Ca₂AlTaO₆ (space group P2₁/c), (101̄) surface plane, outermost layer 2 O, subsurface O, from the bulk band edges
functional: DFT-r2SCAN
VBM depth below vacuum: 6.91 eV